First-principles data

Compound; Space group; Method; Result
Sc3W2Se; Immm; r²SCAN+SOC; unit cell volume (12 atoms) 239.4 Å³
CaAu2Ga4; Pnma; DFT (r2SCAN); unit cell volume (28 atoms) 524.2 Å³
Bi2Si4O11; P2/c; DFT (r2SCAN); "unit cell volume 542.6 Å³; number of atoms in the cell 34"
BaAl2PtAu; I4mm; rMS-RPBEl; "unit cell volume (Z = 2) 224.4 Å³; volume per atom 22.44 Å³"
CdSnSb2; P3m1; DFT (PBEsol); "unit cell volume 136.7 Å³; number of atoms in the cell 4"
Rh7PdZn6Te; P4mm; DFT (r2SCAN); unit cell volume (Z = 2) 432.0 Å³
tetragonal HfO2; -; DFT (PBE); "unit cell volume (Z = 2) 68.29 Å³; volume per atom 11.38 Å³"
BeZn3Te4; P-43m; SevenNet-l3i5 (machine-learned potential); "unit cell volume 223.9 Å³; number of formula units Z 1"
Ag2Ga2SeTe3; C2; hybrid DFT (HSE06); "unit cell volume 470.1 Å³; number of formula units Z 2"
ZrMnSb; F-43m; DFT (PBE); "unit cell volume 246.2 Å³; number of atoms in the cell 12; volume per atom 20.52 Å³"
W3SiN5; P-31m; DFT (r2SCAN); "unit cell volume 582.7 Å³; number of formula units Z 6"
PaS2; Fm-3m; DFT (r2SCAN); unit cell volume (Z = 4) 277.1 Å³